First-principles data

## CaFe2O4 (Pnma)
r2SCAN+U results
me* along b: 0.91 m₀
electron effective mass along a: 23 m₀

## monoclinic Li2CoMn(PO4)2 (P21/m)
r2SCAN+U results
me* along b: 14 m₀

## orthorhombic C5H8N2O2 (Pnma)
r2SCAN+rVV10 results
me* along b: 7.3 m₀
electron mass parallel to the c-axis: 18 m₀
electron effective mass along a: 21 m₀

## monoclinic Sr(IO3)2·H2O (C2/c)
r2SCAN results
electron mass parallel to the c-axis: 0.48 m₀
effective mass of electrons normal to the (100) plane: 1.4 m₀
me* along b: 3.2 m₀

## K2SnAs2Se6 (P-3)
r2SCAN+rVV10 results
in-plane (ab) electron effective mass: 0.42 m₀
electron mass parallel to the c-axis: 0.73 m₀

## C10H10Cl2N6O2Zn (P21/m)
r2SCAN+rVV10 results
me* along b: 1.9 m₀
electron mass parallel to the c-axis: 2.1 m₀

## monoclinic K3CeAc2O6 (C2/m)
r2SCAN+U results
CB effective mass me* at 5° from the a* direction: 0.47 m₀
effective mass of electrons in the plane perpendicular to that direction: 0.48 m₀

## triclinic Hg2BrF2 (P-1)
r2SCAN+rVV10 results
me* at 12° from [1−1−1]: 0.73 m₀
me* at 6° from [1−11]: 0.91 m₀
CB effective mass me* at 32° from the a* direction: 1.2 m₀

## rhombohedral Li4Dy3TmS8 (R-3m)
r2SCAN results
in-plane (ab) electron effective mass: 0.49 m₀
electron mass parallel to the c-axis: 0.61 m₀

## Cs2AcBiS4 (P2/m)
r2SCAN+rVV10 results
me* along b: 0.19 m₀
me* at 7° from [101]: 0.70 m₀
electron effective mass along [10−1]: 2.3 m₀

## CsSmP4O12 (P21/c)
r2SCAN results
effective mass mn* for electrons 5° away from the c axis: 0.57 m₀
me* along b: 0.59 m₀
CB effective mass me* at 5° from the a* direction: 0.62 m₀

## Cu3MgV4O14 (P1)
r2SCAN results
effective mass mn* for electrons 2° away from the c axis: 2.5 m₀
me* at 2° from [1−10]: 3.4 m₀
me* at 18° from [110]: 15 m₀

## rhombohedral CsBS2 (R-3c)
r2SCAN+rVV10 results
in-plane (ab) electron effective mass: 2.5 m₀
electron mass parallel to the c-axis: 2.7 m₀

## MgCrSi2O6 (C2/c)
r2SCAN+U results
me* along b: 4.0 m₀
electron m* at 9° relative to the a axis: 4.1 m₀
electron effective mass along a direction 9° from the reciprocal axis c*: 12 m₀

## triclinic Na2BeSnF6 (P1)
r2SCAN results
effective mass of electrons (16° from the normal to the a–c plane): 0.74 m₀
effective mass mn* for electrons 19° away from the c axis: 1.1 m₀
electron m* at 12° relative to the a axis: 1.5 m₀

## monoclinic P2Te3O11 (P21/c)
r2SCAN results
me* along b: 1.1 m₀
electron effective mass along a direction 4° from the reciprocal axis c*: 2.5 m₀
electron m* at 4° relative to the a axis: 9.7 m₀

## monoclinic Zn4Si2O7(OH)2 (Cm)
r2SCAN results
me* along b: 0.44 m₀
effective mass mn* for electrons 17° away from the c axis: 0.45 m₀
CB effective mass me* at 17° from the a* direction: 0.47 m₀

## trigonal ordered In0.5Al0.5F3 (P-31c)
r2SCAN results
in-plane (ab) electron effective mass: 0.63 m₀
electron mass parallel to the c-axis: 0.58 m₀

## triclinic V4O7F5 (P1)
r2SCAN+U results
me* at 20° from [111]: 2.0 m₀
me* at 24° from [1−1−1]: 5.4 m₀

## monoclinic AgAtCl2 (C2/m)
r2SCAN+rVV10 results
electron effective mass along a direction 21° from the reciprocal axis c*: 0.26 m₀
me* along b: 0.67 m₀
electron m* at 21° relative to the a axis: 1.0 m₀

## tetragonal NaCe5Te8 (I-4)
r2SCAN+rVV10 results
in-plane (ab) electron effective mass: 36 m₀
electron mass parallel to the c-axis: 48 m₀

## monoclinic Au3SnP7 (P21/m)
r2SCAN results
electron effective mass along a direction 5° from the reciprocal axis c*: 0.14 m₀
me* along b: 0.31 m₀
electron m* at 5° relative to the a axis: 2.7 m₀

## orthorhombic MnFe(PO4)2 (Pmc21)
r2SCAN+U results
electron effective mass along a: 0.98 m₀
me* along b: 7.3 m₀
electron mass parallel to the c-axis: 11 m₀

## monoclinic UNpO5 (C2/c)
r2SCAN results
electron mass parallel to the c-axis: 1.8 m₀
me* along b: 7.1 m₀

## monoclinic C11H13N5 (C2/c)
r2SCAN+rVV10 results
me* at 28° from [10−1]: 1.4 m₀
me* along b: 1.9 m₀
me* at 19° from [101]: 2.9 m₀

## orthorhombic Ba2MgP2 (Cmc21)
r2SCAN+rVV10 results
electron effective mass along a: 0.26 m₀
electron mass parallel to the c-axis: 0.75 m₀
me* along b: 0.92 m₀

## tetragonal K2Na(NH2)3 (P42/m)
r2SCAN results
in-plane (ab) electron effective mass: 0.49 m₀
electron mass parallel to the c-axis: 0.50 m₀

## monoclinic K2PbNpS4 (P2/m)
r2SCAN+rVV10 results
me* along b: 4.8 m₀

## trigonal PbHgMnCl6 (P-31c)
r2SCAN+U+rVV10 results
in-plane (ab) electron effective mass: 1.8 m₀
electron mass parallel to the c-axis: 1.6 m₀

## rhombohedral Fr3K2AgSb2 (R-3m)
r2SCAN+rVV10 results
in-plane (ab) electron effective mass: 0.18 m₀
electron mass parallel to the c-axis: 0.16 m₀

## monoclinic FrH2Cl3 (C2/c)
r2SCAN+rVV10 results
electron m* at 10° relative to the a axis: 0.36 m₀
me* along b: 0.38 m₀
electron effective mass along a direction 10° from the reciprocal axis c*: 0.42 m₀

## trigonal RbInVCl6 (P-31c)
r2SCAN+U+rVV10 results
in-plane (ab) electron effective mass: 1.1 m₀
electron mass parallel to the c-axis: 1.6 m₀